Calculated properties

NiSO3·5H2O [P1, triclinic] | r2SCAN+rVV10 (remark: the magnetic order is undecided) | net magnetic moment 2.0 μB/formula unit
double perovskite WNiBa2O6 | BLYP (remark: in its own antiferromagnetic order) | net magnetisation 0.00 μB per formula unit
Ta12GaBi3O36 [Cm, monoclinic] | r2SCANh | magnetic moment per formula unit 0.00 μB
Li3V5O10 [P-1] | r2SCAN+U | net moment 0.00 μB/formula unit